Simulation summary

compound, symmetry, theory, total magnetic moment [μB per formula unit]
RhCo7, "Fm-3m, cubic", WC, 12.44
HfTi2TaO8, "Cmmm, orthorhombic", DFT (LDA), 0.00
LuB3O6, "P6_3/mmc, hexagonal", hybrid DFT (HSE06), 0.00
Mo4H3, "P3m1, trigonal", DFT (r2SCAN), 0.00